Calculated properties

formula; space group; functional; refractive index at 589 nm (at 16° from a); refractive index at 589 nm (at 20° from c); refractive index at 589 nm (along b)
monoclinic C15H12Br2N2O3; #9; r2SCAN+rVV10 shifted to the HSE06 gap; 1.62; 2.02; 2.28